## Ti$_{3}$Cu$_{2}$In$_{3}$ (space group #189)
SevenNet-l3i5 (machine-learned potential) results
shear modulus (Hill average): 32.40 GPa
Young's modulus (Hill average): 87.00 GPa
elastic constant C11: 135.4 GPa
elastic constant C12: 75.81 GPa
elastic constant C13: 74.39 GPa
elastic constant C33: 114.1 GPa